Computed values

crystal & space group & method & result \\
\hline
YNiGe3 & Cmmm & rev-vdW-DF2 & unit cell volume (Z = 4) 358.6 Å³ \\
Ba2Ca2LiZn & Amm2 & r2SCAN & unit cell volume 493.2 Å³; number of atoms in the cell 12 \\